| crystal | symmetry | system | functional | remark | result |
|---|---|---|---|---|---|
| rhombohedral ordered Ga0.5Al0.5O | R-3m | conduction-band electrons | r²SCAN with spin–orbit coupling | The undoped crystal's own electrons and holes change the coefficient by 10 μV/K or more up to 10²⁰ per cm³ at 300 K, up to 10²⁰ at 600 K and up to 10²⁰ at 900 K, and the second set's often at heavier doping and lower temperature too. Those values, of which some even have their sign reversed, hang on the overlap, and on giving electrons and holes the same relaxation time. r2SCAN can close a real gap. HSE06 gives these bands a gap of 0.08 eV | peak thermoelectric power factor per relaxation time at room temperature 23 ×10¹⁰ W/(m K² s); peak thermoelectric power factor per relaxation time at 600 K 74 ×10¹⁰ W/(m K² s); peak thermoelectric power factor per relaxation time at 900 K 140 ×10¹⁰ W/(m K² s) |
| zincblende magnesium selenide | - | positive charge carriers (holes) | r²SCAN with spin–orbit coupling | - | maximum S²σ/τ at room temperature for abs(S) ≥ 100 μV/K 12 ×10¹⁰ W/(m K² s) |
| trigonal Bi2Ca2Se5 | P-3m1 | conduction-band electrons | r²SCAN with spin–orbit coupling | The undoped crystal's own electrons and holes change the coefficient by 10 μV/K or more up to 10¹⁸ per cm³ at 600 K and up to 10¹⁹ at 900 K, and the second set's often at heavier doping and lower temperature too. Those values hang on the gap, and on giving electrons and holes the same relaxation time. r2SCAN usually makes a gap too narrow. HSE06 gives these bands a gap of 0.72 eV | maximum S²σ/τ at room temperature for abs(S) ≥ 100 μV/K 1.9 ×10¹⁰ W/(m K² s); maximum S²σ/τ at 600 K for abs(S) ≥ 100 μV/K 6.3 ×10¹⁰ W/(m K² s) |
| BiZn2VO6 | P-1 | electrons | HSE06 with spin–orbit coupling | - | peak thermoelectric power factor per relaxation time at room temperature 12 ×10¹⁰ W/(m K² s); peak thermoelectric power factor per relaxation time at 600 K 17 ×10¹⁰ W/(m K² s); peak thermoelectric power factor per relaxation time at 900 K 19 ×10¹⁰ W/(m K² s) |